Simulation summary

When Y$_{3}$Ga (No. 71) is calculated with DFT-r2SCAN, the field gradient Vzz (Ga) is -0.43 ×10²¹ V/m², the field gradient's asymmetry (Ga) is 0.79, the quadrupole coupling size (Ga) is 1.77 MHz and the highest NQR line (Ga) is 0.973 MHz.
When orthorhombic perovskite yttrium cobaltite is calculated with r2SCAN+U, the thermal expansion at 300 K (a) is 0.4 ppm/K, the thermal expansion at 300 K (b) is 9.1 ppm/K and the thermal expansion at 300 K (c) is 9.9 ppm/K.
When AgIn$_{5}$S$_{8}$ (No. 5) is calculated with r2SCAN+rVV10, the elastic constant (C46) is 0.2 GPa.
We ran DFT-r2SCAN on Nb$_{12}$IrSn$_{3}$ (No. 47) and found that its interband ε2 (3 eV) is 17 and its interband ε2 (5 eV) is 10.
When TaNb$_{2}$S$_{6}$H$_{3}$ (No. 8) is calculated with r2SCAN+D3(BJ) (remark: without LO-TO splitting), the highest zone-center phonon frequency is 1462 cm-1.
We ran DFT-PBEsol on ScMoSnN (No. 164) and found that its lowest optical phonon at the zone centre (negative if imaginary) is 70.03 cm⁻¹.
We ran DFT-r2SCAN on TiCrMnIr (No. 216) and found that its formation energy is -0.52 eV/atom.
When K2PbO3 (Cmc21) is calculated with DFT-r2SCAN, the electrons per atom (filled shells, O 2p) is 5.0 and the band centre from the valence band top (filled shells, O 2p) is -1.06 eV.
When Y4AuZn3 (P4/mmm) is calculated with DFT-r2SCAN, the nearest neighbours (Y–Zn) is 3.06 Å and the nearest neighbours (Y–Au) is 3.09 Å.
When the hydrogen–hydrogen complex (H$_{\mathrm{i}}$–H$_{\mathrm{i}}$) in wurtzite aluminum nitride is calculated with DFT-r2SCAN, the binding energy (positive if they attract) (H_i(+1) + H_i(+1) → H_i–H_i(+2)) is -0.29 eV, the binding energy (positive if they attract) (H_i(-1) + H_i(+1) → H_i–H_i(0)) is 1.62 eV and the binding energy (positive if they attract) (H_i(-1) + H_i(-1) → H_i–H_i(-2)) is -0.37 eV.
We ran r2SCAN with HSE06 band edges on Sn on Cu's site in Cu2HgSnS4 (I-42m) (in the growth that favours it most) (remark: further charges may be stable) and found that its formation energy with Fermi level in mid gap is 1.30 eV.
When IrPdBi6 (R-3) is calculated with r2SCAN+rVV10, the interband ε2 (3 eV) is 13 and the interband ε2 (5 eV) is 5.2.
We ran r2SCAN+rVV10 on C$_{22}$H$_{18}$O$_{8}$Zn (No. 5) and found that its field gradient Vzz (Zn) is -4.09 ×10²¹ V/m², its field gradient's asymmetry (Zn) is 0.48, its quadrupole coupling size (Zn) is 12.1 MHz and its highest NQR line (Zn) is 3.48 MHz.
When NiPd$_{2}$Pt (No. 123) is calculated with DFT-r2SCAN, the states at the Fermi level is 0.78 per eV per atom.
We ran r2SCAN shifted to the HSE06 gap on Be$_{2}$Ge$_{2}$AsP$_{3}$ (No. 5) and found that its refractive index at 589 nm (at 52° from a) is 3.37, its refractive index at 589 nm (along b) is 3.44 and its refractive index at 589 nm (at 25° from c) is 3.46.
When MgBe$_{2}$F$_{6}$ (No. 96) is calculated with DFT-HSE06, the formation energy is -3.46 eV/atom.
When BaNi$_{3}$Al$_{2}$ (No. 191) is calculated with DFT-r2SCAN, the absorption of a small sphere in water (400 to 700 nm) is 24 μm²/μm³ and the absorption of a small sphere in water (700 to 1350 nm) is 4.2 μm²/μm³.
When BTO (No. 38) is calculated with DFT-HSE06, the calculated widest gap near the Fermi level is 3.637 eV and the calculated gap between filled and empty levels is 3.637 eV. Experimentally, BaTiO3 (perovskite, P4mm) has a band gap of 3.22 eV.
We ran DFT-r2SCAN on Bi$_{3}$AsO$_{6}$ (No. 12) and found that its elongation of the equilibrium shape is 1.17, its flatness of the equilibrium shape is 1.26, its share of the equilibrium shape on its main form of face is 70 %, its mean surface energy of the equilibrium shape is 0.15 J/m², its formation energy of a 5 nm particle is -1.223 eV per atom and its sphericity of the equilibrium shape is 0.79.
We ran r2SCAN+rVV10 on PdTh2Se4 (Fdd2) and found that its formation energy is -1.76 eV/atom.
We ran DFT-r2SCAN on CaIrInSn (No. 38) and found that its bulk modulus is 81 GPa.
We ran r2SCAN with HSE06 band edges on Sr vacancy in SrCaSi (Pnma) (remark: further charges may be stable) and found that its zero phonon line (electron capture at charge +2) is 0.60 eV and its relaxation energy (electron capture at charge +2) is 0.68 eV.
When Ga2Al2PAs3 (P3m1) is calculated with mBJ, the calculated smallest direct gap is 1.890 eV.
We ran DFT-r2SCAN on α-UH2O4 ((100) in-plane biaxial strain of +2%) and found that its lowest optical phonon at the zone centre (negative if imaginary) is 50.46 cm⁻¹, its mean electronic relative permittivity is 3.707 and its long-wavelength refractive index (mean over directions) is 1.925. As measured, unstrained UH2O4 (β, Pbca) has a refractive index of 1.735 (at 589 nm, least principal value).
When ScTiZn$_{2}$ (No. 225) is calculated with DFT-r2SCAN, the interband ε2 (3 eV) is 13 and the interband ε2 (5 eV) is 5.7.
We ran r2SCAN+rVV10 on La$_{3}$Au$_{3}$Bi$_{4}$(110) (No. 220) (a half layer of Bi termination above LaAu) and found that its surface energy is 1.09 J/m2.
We ran DFT-r2SCAN on a random mixed crystal of Lu$_{0.75}$Bi$_{0.25}$VO$_{4}$ (No. 88) and found that its formation energy is -2.94 eV/atom.
When Ag6Zn12Al (R-3) is calculated with DFT-r2SCAN, the volume is 15.5 Å³/atom.
We ran r2SCAN+rVV10 on C5H13NO7 (P21) and found that its calculated least direct gap is 5.13 eV.
When Ba$_{31}$CaTi$_{7}$SiN$_{32}$(010) (No. 1) is calculated with DFT-r2SCAN (remark: may be polar), the surface energy is 0.71 J/m2.
We ran DFT (LDA) on W$_{2}$Nb$_{3}$C$_{5}$ (No. 187) (keeping the W$_{2}$Mo$_{3}$C$_{5}$ lattice) and found that its density of states within about 0.2 eV of the Fermi level is 0.449 states/eV per atom.
When C$_{18}$H$_{14}$FNO$_{3}$S (No. 2) is calculated with r2SCAN+rVV10, the quadrupole coupling size (S) is 5.87 MHz, the highest NQR line (S) is 3.02 MHz, the field gradient Vzz (F) is 27.4 ×10²¹ V/m² and the field gradient's asymmetry (F) is 0.18.